{"formula": "HfZrO4", "sg": "Pc", "case": "Ga-on-Hf substitution next to a Ti-on-Hf substitution, modeled as an ordered alloy", "xc": "DFT-HSE06", "remark": "the host may rearrange around Ga_Hf–Ti_Hf(+1)", "charge-state transition level (+/0) referenced to the VBM [eV]": 0.62, "charge-state transition level (+/0) under the CBM [eV]": 4.96}
{"formula": "monoclinic ZrO2", "case": "Mg-on-Zr substitution next to an O vacancy", "xc": "DFT-HSE06", "remark": "the host may rearrange around Mg_Zr–v_O(+2)", "charge-state transition level (2+/0) referenced to the VBM [eV]": 1.06, "charge-state transition level (2+/0) under the CBM [eV]": 4.15}
{"formula": "CdZnSe2", "sg": "Cm", "case": "In-on-Cd substitution, site 2a: 0 0 0", "xc": "DD-RSH-CAM", "charge-state transition level (+/0) referenced to the VBM [eV]": 2.37, "charge-state transition level (+/0) under the CBM [eV]": 0.02}
{"formula": "Ac3Si2S8I", "sg": "C2/c", "case": "Mg-on-Ac substitution, 8f site at (0.2, 0.38, 0.68)", "xc": "r²SCAN+rVV10 with HSE06 band edges", "charge-state transition level (+/0) referenced to the VBM [eV]": 0.93, "charge-state transition level (+/0) under the CBM [eV]": 3.07, "charge-state transition level (0/−) referenced to the VBM [eV]": 1.08, "charge-state transition level (0/−) under the CBM [eV]": 2.93}
{"formula": "La3AgO6", "sg": "P2/m", "case": "Ag on the La site, 2n position, fractional coordinates 0.39, 0.5, 0.23", "xc": "DFT-HSE06", "charge-state transition level (0/−) referenced to the VBM [eV]": 1.94, "charge-state transition level (0/−) under the CBM [eV]": 0.53}
{"formula": "Sr3WN4", "sg": "Pmn21", "case": "W on the Sr site, 4b site (0.24, 0.33, 0.5)", "xc": "r²SCAN with HSE06 band edges", "charge-state transition level (+/0) referenced to the VBM [eV]": 2.73, "charge-state transition level (+/0) under the CBM [eV]": 0.40}
{"formula": "Ba2MgBi2", "sg": "Cmc21", "case": "Bi self-interstitial", "xc": "r²SCAN+rVV10 with HSE06 band edges", "remark": "further charges may be stable", "charge-state transition level (2+/0) referenced to the VBM [eV]": 0.27, "charge-state transition level (2+/0) under the CBM [eV]": 0.69, "charge-state transition level (0/−) referenced to the VBM [eV]": 0.54, "charge-state transition level (0/−) under the CBM [eV]": 0.41}
{"formula": "amorphous LaAlO3", "case": "Al on La's site, mean over sites", "xc": "DFT-r2SCAN", "remark": "the same calculation in HSE06 failed its lab check; a learned potential made the glass", "charge-state transition level (+/0) referenced to the VBM [eV]": 0.22, "charge-state transition level (0/−) referenced to the VBM [eV]": 4.07}